First-principles data

KEuPdO3 [C2/m], (100) surface, 18.9 Å film; SevenNet-0 (machine-learned potential); surface energy: 0.49 J/m²
MgZrSb [P4/nmm]; DFT (r2SCAN); ⟨q_Bader⟩(Mg): 1.52 e; ⟨q_Bader⟩(Zr): 0.57 e; ⟨q_Bader⟩(Sb): -2.03 e
InF3 (01-12) (R-3c) covered by Mg3P2O8 (011) (P21/c); r2SCAN+rVV10 with HSE06 band edges; ΔEv (Mg3P2O8 relative to InF3): 2.62 eV; ΔEc (Mg3P2O8 relative to InF3): 3.42 eV
intermetallic TiCu2Al4 [R3m], (11-20) surface, 5.6 Å film; PET-OMAD-S (machine-learned potential); surface energy: 1.39 J/m²
intermetallic MnCu2 [Immm]; DFT (PBEsol); lowest optical phonon frequency at Γ (imaginary shown as negative): 185.2 1/cm
BaDy2CoO5 [Immm]; hybrid DFT (HSE06) (remark: 4f levels left out); calculated energy band gap: 3.18 eV
Cs2Te4O9 [I-42d]; r2SCAN shifted to the HSE06 gap; long-wavelength refractive index: 1.96; electronic dielectric constant: 3.86; real part of the complex refractive index at 589 nm: 2.03; static electronic birefringence: 0.007; birefringence value (Δn) at λ = 589 nm: 0.008; νd: 21
Mg4Pt3Ag [R-3m]; DFT (r2SCAN); Pt 5d orbital occupancy per atom: 9.5; barycentre of the filled part of the Pt 5d band referenced to the Fermi energy: -3.23 eV; Ag 4d orbital occupancy per atom: 9.9; barycentre of the filled part of the Ag 4d band referenced to the Fermi energy: -5.52 eV